Formula  Symmetry  Method  Result
IrAg<sub>2</sub>Co<sub>3</sub>  P2/m  DFT-r2SCAN  unit cell volume (6 atoms) 83.34 Å³
HfFeNiSi<sub>2</sub>  I-4m2  DFT-HSE06  conventional cell volume (10 atoms) 132.0 Å³
VNiSi<sub>2</sub>  Pbam  DFT-r2SCAN  cell volume (Z = 12) 580.3 Å³
InGa2AlSb4  C2/m  DFT-PBEsol  cell volume V 389.4 Å³; number of formula units Z 2; volume per atom 24.34 Å³